Compound	Space group	System	Functional	Remark	Result
spodiosite-type Ca2(AsO4)Cl	-	-	r²SCAN	-	elastic constant (C11) 102 GPa; elastic constant (C12) 41.3 GPa; elastic constant (C13) 20.4 GPa; elastic constant (C22) 151 GPa; elastic constant (C23) 38.8 GPa; elastic constant (C33) 138 GPa
Mg3PdGa	Pmmn, #59	-	r²SCAN	metallic, and in good metals electrons carry most of the heat	bulk over shear modulus 2.27; longitudinal sound speed 4.88 km/s; transverse sound speed 2.57 km/s; mean sound speed 2.87 km/s; Debye temperature 322 K; minimum lattice thermal conductivity 0.79 W/(m K)
V2MoSi	Ama2	-	GGA-PBEsol	-	theoretical band gap 0.00 eV
Rb3(SeO4)F	P-43m, #215	-	r²SCAN with spin–orbit coupling	-	valence split off energy 0.003 eV; valence spin splitting 0.00 meV; conduction spin splitting 0.00 meV
Ca4PdIn	C2/c	(001) surface, 5.6 Å film	r²SCAN+SOC	-	work function 2.78 eV
ErRhGe	Pnma, #62	-	r²SCAN	-	mean interband ε2 from 800 to 2500 nm 28
Y2Co2Te	P63/mmc	-	r²SCAN	-	wavelength (dip in reflectance) 400 nm; reflectance (dip in reflectance) 40 %
VW2Mo2	C2/m, #12	-	r²SCAN	-	shear modulus 125 GPa; Young's modulus 327 GPa; Poisson ratio 0.30; density 13.3 g/cm³; hydrostatic bulk modulus 277 GPa; universal anisotropy index 0.19
CuCrF6	R-3, #148	-	r²SCAN+U	-	energy above hull 0.0 meV/atom; density 4.31 g/cm³
Li4NH (lithium nitride hydride)	I4_1/a, #88	-	HSE	-	theoretical band gap 3.01 eV
wurtzite aluminium nitride	P6_3mc, #186	complex formed by oxygen on the nitrogen site and scandium on the aluminum site	HSE	-	transition level above valence band (+1/0) 4.81 eV; transition level below conduction band (+1/0) 0.79 eV; transition level above valence band (0/-1) 5.15 eV; transition level below conduction band (0/-1) 0.44 eV
Y3Ni7B2	P6_3/mmc, #194	neutral nickel vacancy, site 2a at 0 0 0, Ni-rich	r²SCAN	-	unrelaxed formation energy 2.09 eV; change of net moment 0.0 μB
cadmoselite (cadmium(II) selenide)	-	+1% biaxial strain in the (10-10) plane, other dimensions held	PBEsol+D3(BJ)	-	energy relative to the unstrained cell 2.009 meV/atom; mean in-plane stress, positive in tension 1.191 GPa
Ir2CdAl	P4/mmm, #123	-	BLYP	-	lowest optical phonon at the zone centre (negative if imaginary) 73.29 cm⁻¹
C5H4CdN10	P-1	-	r²SCAN+rVV10 shifted to the HSE06 gap	-	refractive index at long wavelengths 1.88; electronic permittivity 3.55; refractive index at 589 nm 1.94; birefringence at long wavelengths 0.651; birefringence at 589 nm 0.718; Abbe number 21
barylite-1O (BaBe2Si2O7)	-	-	r²SCAN	-	switching barrier upper bound 162 meV/atom; polar well depth upper bound 162 meV/atom; ideal switching field upper bound 405 MV/cm; non-polar reference's energy above the crystal 162 meV/atom